Compound, Space group, System, Method, Bulk modulus [GPa]
rhombohedral Hf2 Se6 Ti1, R-3, -, HSE06+D3(BJ), 45
tetragonal Bi1 Ca1 Hf1, P4/nmm, -, r²SCAN+rVV10, 63
hexagonal B4 Hf1 Ta1, P6/mmm, -, PET-OMAD-S (machine-learned potential), 245
tetragonal B2 La3 N3 Ni2, I4/mmm, -, r2SCAN, 153
monoclinic Fe1 O3 Rb3, C2/m, -, r²SCAN+U, 39
GdNiAl4, Cmcm, -, r2SCAN, 97
monoclinic Ga1 K1 Se2, C2/c, -, PET-OMAD-S (machine-learned potential), 16
trigonal Ca2 Cu1 Ni3 Si1 Sn1, P3m1, on the lattice of Ca2Ni3CuSiGe, r2SCAN, 91